Computed values

With r²SCAN+U, we obtain for tetragonal TlFe(AsO<sub>4</sub>)<sub>2</sub> (I-4m2, #119) a mean spins with what they induce (Fe) of 5 μB.
With r²SCAN+U, we obtain for monoclinic AcCrSbO<sub>6</sub> (Cc, #9) a mean spins with what they induce (Cr) of 2 μB.
Calculations on tetragonal Sr<sub>2</sub>CuFeO<sub>3</sub>S (P4/nmm, #129) with r²SCAN yield a mean spins with what they induce (Fe) of 4.8 μB.
With r²SCAN, we obtain for tetragonal platinum rhodium tin oxide PtRhSnO<sub>6</sub> (P4<sub>2</sub>nm, #102) (remark: Some of its fitted couplings may be false, so none of these values can be relied on) a mean spins with what they induce (Rh) of 1 μB.
Calculations on tetragonal Ni(VO)<sub>2</sub>(PO<sub>4</sub>)<sub>2</sub>·4H<sub>2</sub>O (I4/m, #87) with r²SCAN+U yield a mean spins with what they induce (Ni) of 2 μB and a mean spins with what they induce (V) of 1 μB.
Calculations on orthorhombic Li<sub>2</sub>MnGeO<sub>4</sub> (Pmn2<sub>1</sub>, #31) with r²SCAN+U yield a mean spins with what they induce (Mn) of 5 μB.
Calculations on monoclinic thallium chromium tin oxide TlCr<sub>2</sub>SnO<sub>8</sub> (C2/m, #12) with r²SCAN yield a mean spins with what they induce (Cr) of 0.50 μB.
Calculations on MgNiFe₄O₈ (C2/m) with r²SCAN yield a mean spins with what they induce (Ni) of 1.84 μB.